| Compound | Symmetry | Theory | Unit-cell volume (Z = 2) [Å³] |
|---|---|---|---|
| EuIn2SiGe | I4mm, no. 107 | PBEsol | 232.6 |